formula & space group & functional & remark & result \\
\hline
PdZnAgCu & P4mm, No. 99 & PBEsol & - & unit cell volume (Z = 1) 55.77 Å³; volume per atom 13.94 Å³ \\
Sn3HfS3Se5 & P3m1, No. 156 & LDA & - & unit cell volume (Z = 1) 278.7 Å³ \\
Ba2NbSnO6 & Pmm2, No. 25 & MACE-MPA-0 (machine-learned potential) & doubtful & unit cell volume (10 atoms) 147.8 Å³ \\
K3Ti2F9 & P321, No. 150 & r²SCAN+U & - & unit cell volume 219.2 Å³; number of formula units Z 1; volume per atom 15.66 Å³ \\
KNaTaAsO6 & F-43m, No. 216 & r2SCAN & - & unit cell volume 442.6 Å³; number of formula units Z 4 \\
TlCu3O2 & R-3m, No. 166 & r²SCAN+rVV10 & - & unit cell volume (hexagonal axes, Z = 3) 295.2 Å³; volume per atom 16.40 Å³ \\
Na2ZnGeSe4 & I-4 & r²SCAN+rVV10 & - & unit cell volume (16 atoms) 410.1 Å³; volume per atom 25.63 Å³ \\
Na2PbNpF8 & Pmmm, No. 47 & r2SCAN & - & unit cell volume 178.2 Å³; number of atoms in the cell 12; volume per atom 14.85 Å³ \\
Gd4W4SiO20 & I41/a, No. 88 & r2SCAN & - & unit cell volume (116 atoms) 1511 Å³ \\
zincblende BeS & F-43m, No. 216 & SCAN & - & unit cell volume (Z = 4) 115.0 Å³ \\
CrPd6Au & P4/mmm, No. 123 & r2SCAN & - & unit cell volume (8 atoms) 121.0 Å³ \\
Rb2Re3S6 & C2/c, No. 15 & r2SCAN & - & unit cell volume 2026 Å³; number of formula units Z 8 \\
Na2MgGeO4 & Pc, No. 7 & r2SCAN & - & unit cell volume 213.4 Å³; number of atoms in the cell 16; volume per atom 13.34 Å³ \\
Ti2IrZn2 & Cmmm & r2SCAN & - & unit cell volume 148.9 Å³; number of formula units Z 2 \\
Y4HfZr3O14 & R-3m & r2SCAN & - & unit cell volume (hexagonal axes, 66 atoms) 863.8 Å³ \\
ScPt3Ge & P4mm, No. 99 & r²SCAN+rVV10 & - & unit cell volume (5 atoms) 90.05 Å³ \\
LiF & - & SevenNet-0 (machine-learned potential) & - & unit cell volume 68.33 Å³; number of atoms in the cell 8 \\
Cs2NaP & P63/mmc, No. 194 & LDA & doubtful: it relaxed to a cell whose proportions differ from the given one's by over 8% & unit cell volume 275.7 Å³; number of formula units Z 2 \\
W2SnS4Se2 & P3m1, No. 156 & r²SCAN+rVV10 & - & unit cell volume (Z = 1) 183.9 Å³; volume per atom 20.44 Å³ \\
Pd & Fm-3m & r2SCAN & - & unit cell volume 59.70 Å³; number of atoms in the cell 4 \\
Nb3Si4C7 & R3m, No. 160 & r2SCAN & - & unit cell volume (hexagonal axes, 42 atoms) 503.2 Å³; volume per atom 11.98 Å³ \\
cubic CrN & - & SCAN & - & unit cell volume 70.88 Å³; number of formula units Z 4; volume per atom 8.860 Å³ \\
Si10GeC & Cm, No. 8 & r2SCAN & - & unit cell volume 443.9 Å³; number of atoms in the cell 24; volume per atom 18.50 Å³ \\
HfTa3P2 & I4mm, No. 107 & PET-OMAD-S (machine-learned potential) & - & unit cell volume 193.2 Å³; number of atoms in the cell 12; volume per atom 16.10 Å³ \\